Simulation summary

Formula  Space group  Functional  Average DOS within approximately ±0.2 eV of the Fermi level [states/eV per atom]  Near-E_F spin polarization [%]  Largest local spin magnetic moment μ_spin [Bohr magnetons]
Ni₇Cu₃  C2/m  DFT-HSE06  0.267  -15.84  0.906